r2SCAN run on CuIn2 [Fm-3m, cubic] finished: Drude plasma energy ħΩ_p = 8.61 eV, √⟨v_F²⟩ = 13.6 ×10⁵ m/s, ρ0λ product = 9.17 ×10⁻¹⁶ Ω m²